Calculated properties

LDA run on monoclinic MgZn4HgO6 (magnesium zinc mercury oxide) (C2) finished: volume of the conventional unit cell (Z = 2) = 245.9 Å³
r2SCAN run on monoclinic GaAl2BSb4 (Pm) finished: unit cell volume (Z = 1) = 209.7 Å³
r2SCAN+rVV10 run on tetragonal MgCdGe2P4 (I-4) finished: cell volume V = 352.5 Å³, number of formula units Z = 2
r2SCAN run on tetragonal Sm2Bi intermetallic (I4/mmm) finished: conventional cell volume = 370.0 Å³, number of formula units Z = 4
MACE-MPA-0+D3(BJ) (machine-learned potential) run on orthorhombic MgZnSnO4 (magnesium zinc tin oxide) (Pmc21) finished: unit cell volume = 164.8 Å³, number of atoms in the cell = 14
r2SCAN run on monoclinic Ba6Au3Sn intermetallic (P21/m) finished: unit cell volume (20 atoms) = 857.0 Å³
CHGNet 0.3.0 (machine-learned potential) run on rhombohedral CrCoF6 (chromium cobalt fluoride) (R-3) finished: unit-cell volume (hexagonal axes) = 303.4 Å³, number of atoms in the cell = 24, volume per atom = 12.64 Å³
MACE-MPA-0 (machine-learned potential) run on rhombohedral HgSnN2 (mercury tin nitride) (R3m) finished: volume of the conventional unit cell (hexagonal axes, Z = 3) = 204.0 Å³, volume per atom = 17.00 Å³
r2SCAN run on Zr2Mo3Ir (P63/mmc) finished: cell volume V (12 atoms) = 213.3 Å³
PBEsol run on SrTaP2Cl (Ima2) finished: unit cell volume = 455.1 Å³, number of formula units Z = 4
r2SCAN run on orthorhombic CoPd17Si9 (cobalt palladium silicide) (Amm2) finished: cell volume (54 atoms) = 758.7 Å³
r2SCAN run on orthorhombic La2NiN (lanthanum nickel nitride) (Cmcm) finished: unit cell volume (16 atoms) = 327.4 Å³
MACE-MPA-0 (machine-learned potential) run on cubic Ni2SnO4 (nickel tin oxide) (Fd-3m) finished: cell volume (Z = 8) = 638.6 Å³
WC run on trigonal K3NaTe2O6 (P-3) finished: volume of the conventional unit cell (12 atoms) = 217.2 Å³
r2SCAN run on Zr3NiAu2Zn3 (P-62m) finished: unit cell volume = 156.1 Å³, number of atoms in the cell = 9
SevenNet-0 (machine-learned potential) run on rhombohedral LuGa2AlO6 (lutetium gallium aluminum oxide) (R3) finished: volume of the conventional unit cell (hexagonal axes, Z = 3) = 314.0 Å³, volume per atom = 10.47 Å³